WGaP (tungsten gallium phosphide) (C2), (001) plane strained biaxially by +3% by DFT (r2SCAN) -> a-axis lattice constant 4.700 Å, unit cell dimension b 9.134 Å, lattice constant c 6.314 Å, calculated density 10.47 g/cm3, average nearest-neighbor distance 2.478 Å, minimum distance from P to its nearest neighbors 2.421 Å
Pb2NbO2(SeO3)2Cl (P2_1) by PBE0 -> a-axis lattice constant 8.856 Å, unit cell dimension b 5.444 Å, lattice constant c 10.862 Å, crystallographic angle β 112.97 °
Ti2Cr2CN3 (R-3m) by DFT (r2SCAN) -> a-axis lattice constant 2.989 Å, lattice constant c 28.84 Å
chalcopyrite magnesium silicon phosphide by r2SCAN0 -> a-axis lattice constant 5.704 Å, lattice constant c 10.152 Å; vs observed: a = 5.718 Å (chalcopyrite, 298 K)
Ba2LaTaO6 (barium lanthanum tantalum oxide) (C2/m) by DFT (r2SCAN) -> a-axis lattice constant 10.53 Å, unit cell dimension b 6.094 Å, lattice constant c 6.169 Å
stannite-type CZGS, point defect Ni(Cu), site fraction 1/10 by DFT (r2SCAN) -> a-axis lattice constant 5.270 Å, lattice constant c 10.64 Å, relative change in volume per atom -0.230 %
Zr2N (zirconium nitride) (I4_1/amd), (001) plane strained biaxially by +1.5% by DFT (r2SCAN) -> a-axis lattice constant 4.590 Å, lattice constant c 9.524 Å, calculated density 6.502 g/cm3, average nearest-neighbor distance 2.223 Å, minimum distance from N to its nearest neighbors 2.223 Å, maximum first-shell N–neighbour separation r_max 2.301 Å
In3GaN2As2 (Cm) by DFT (r2SCAN) -> a-axis lattice constant 12.38 Å, unit cell dimension b 3.850 Å, lattice constant c 6.744 Å